Computed values

crystal, symmetry, system, method, remark, pair binding energy (negative = bound) [eV]
Ga12Al6O2N13As3, "Cm, no. 8", two solute atoms near each other, hybrid DFT (HSE06), doubtful: it includes the strain energy of another functional's geometry, -1.596
MnHg7S8, "Fmm2, no. 42", two solute atoms near each other, MACE-MPA-0+D3(BJ) (machine-learned potential), -, 0.055
Yb9Si13Ge2, "P1, no. 1", two solute atoms near each other, hybrid DFT (HSE06), doubtful: it includes the strain energy of another functional's geometry, -0.378
In4Ga2B2As7N, "Cm, no. 8", dopants far apart, DFT-PBEsol, doubtful: the reference from which the result counts may be unsound, -0.240
Ge7SbSi16, P-3m1, far pair, GFN1-xTB (tight binding), -, 0.099
Zn15CdS10Te6, Cm, close pair, DFT-PBEsol, -, -0.014
In7NiSe8, Cm, far pair, rVV10, "doubtful: the cells may differ in a second way, such as a distortion that only some of them made, so their differences needn't come from the stated change", -0.087
Rh3Al2Pt22, "P1, no. 1", dopants far apart, hybrid DFT (HSE06), doubtful: it includes the strain energy of another functional's geometry, 0.301
Ca2La2Ag8Si7Ge, "Cm, no. 8", middle pair, hybrid DFT (HSE06), doubtful: it includes the strain energy of another functional's geometry, 0.000